{"compound": "PdAg2F4", "space_group": "No. 14", "system": "(010) surface plane, 4.4 Å thick", "method": "r2SCAN", "remark": "doubtful: it includes the strain energy of another functional's geometry", "specific surface energy [J m⁻²]": 0.36}